First-principles data

Crystal, Symmetry, Theory, Result
MoScO3, "R-3, #148", r2SCAN+U, "unit cell volume (hexagonal axes, Z = 6) 357.3 Å³"
zinc telluride, "P6422, #181", DFT-r2SCAN, volume of the unit cell (Z = 3) 154.0 Å³
pyroxmangite (manganese(II) metasilicate), "P-1, #2", r2SCAN+U, unit cell volume (70 atoms) 811.3 Å³; volume per atom 11.59 Å³
NaCl-type zinc monoselenide, -, r2SCAN+D3(BJ), unit cell volume (Z = 4) 147.1 Å³
AuAgTi4Zr6, "I4/mmm, #139", r2SCAN+rVV10, unit cell volume (Z = 2) 478.7 Å³; volume per atom 19.94 Å³
ZrSn3Se8, R-3m, rVV10, "conventional cell volume (hexagonal axes, Z = 3) 977.8 Å³"
copper, "Fm-3m, #225", PBE+D3(BJ), unit cell volume 45.41 Å³; number of atoms in the cell 4; volume per atom 11.35 Å³
SnCdAg2Se3Te, "Ama2, #40", DFT-r2SCAN, unit cell volume (Z = 4) 946.2 Å³
Ti3ZrTa4Si4, "C2/m, #12", DFT-HSE06, unit cell volume (24 atoms) 384.0 Å³
Zn8Ru9Ce2, "R-3m, #166", DFT-r2SCAN, unit cell volume (hexagonal axes) 921.7 Å³; number of atoms in the cell 57
Zr3Sc4Mg2N9, "Immm, #71", DFT-r2SCAN, cell volume V (36 atoms) 412.2 Å³
Cu3Ga3Te4Se2, C2, r2SCAN+rVV10, cell volume V 1202 Å³; number of formula units Z 4
KSeO4, P-1, DFT (LDA), conventional cell volume 188.5 Å³; number of atoms in the cell 12
TiHfAuO5, "P1, #1", r2SCAN+U, volume of the conventional unit cell 814.7 Å³; number of formula units Z 8; volume per atom 12.73 Å³
δ-tungsten mononitride, -, DFT (LDA), volume of the unit cell (2 atoms) 19.84 Å³
Ru, Fm-3m, DFT-r2SCAN, cell volume (4 atoms) 54.46 Å³
AlInGaBSbAs3, Pm, DFT-HSE06, unit cell volume 183.5 Å³; number of formula units Z 1
ZnIrCoTi, "F-43m, #216", DFT-r2SCAN, unit cell volume 212.5 Å³; number of atoms in the cell 16
Ca3Ni2Rh2As4, P-3m1, DFT-r2SCAN, unit cell volume 212.6 Å³; number of atoms in the cell 11
ZnCdAsI, "Pna21, #33", r2SCANh, unit cell volume 485.1 Å³; number of atoms in the cell 16
TaCuLi2Te4, "P-42m, #111", DFT-r2SCAN, unit cell volume (Z = 1) 259.9 Å³; volume per atom 32.49 Å³
CoSr3C3P3, "P63/m, #176", DFT-r2SCAN, volume of the unit cell 457.0 Å³; number of formula units Z 2
La5NS4, "I4/mmm, #139", DFT-PBEsol, volume of the unit cell 466.5 Å³; number of formula units Z 2; volume per atom 23.33 Å³
NbTiC, "R3m, #160", DFT (LDA), cell volume (hexagonal axes) 117.4 Å³; number of formula units Z 3
Pb5SnSe6, C2/m, GFN1-xTB (tight binding), cell volume V (Z = 2) 607.1 Å³
AuTi4Hf2C4Cl3, "C2/m, #12", DFT-PBEsol, unit cell volume (Z = 4) 804.7 Å³
CaPbTi2O6, P4/mmm, DFT-r2SCAN, conventional cell volume 118.5 Å³; number of formula units Z 1
In9Zn4La11, "Cmmm, #65", DFT-r2SCAN, conventional cell volume 1370 Å³; number of formula units Z 2
Ru3WN4, "P3m1, #156", DFT-PBEsol, unit-cell volume (8 atoms) 86.92 Å³
digallium tetrachloride, "Pnna, #52", DFT-PBEsol, cell volume V (24 atoms) 636.1 Å³
Ca3Li4O5, "R-3m, #166", BEEF-vdW, "unit cell volume (hexagonal axes, Z = 3) 410.8 Å³; volume per atom 11.41 Å³"
TaNb3Co8Al4, Pm-3m, MACE-MPA-0 (machine-learned potential), volume of the unit cell 207.4 Å³; number of atoms in the cell 16; volume per atom 12.96 Å³